Computed values

crystal & symmetry & case & theory & result \\
\hline
Rb$_{2}$HgO$_{2}$ (101) surface & I4/mmm & Rb-terminated, with O beneath, from the bulk band edges & HSE06 & surface electron affinity 0.5 eV \\
LaAu5Al2 & Immm & - & r2SCAN & mean Bader charge (La) 1.73 e; mean Bader charge (Au) -1.09 e; mean Bader charge (Al) 1.85 e \\
RbKMgGeO$_{4}$ & I$\bar{4}$ & - & r²SCAN+D3(BJ)-ATM & electron effective mass 0.41 electron masses \\
Nb$_{5}$As$_{4}$ & I4/m & - & r2SCAN & electrons per atom (filled shells, Nb 4d) 4.3; band centre from the Fermi level (filled shells, Nb 4d) -2.36 eV; electrons per atom (filled shells, As 4s) 1.5; band centre from the Fermi level (filled shells, As 4s) -11.25 eV; electrons per atom (filled shells, As 4p) 3.5; band centre from the Fermi level (filled shells, As 4p) -3.38 eV \\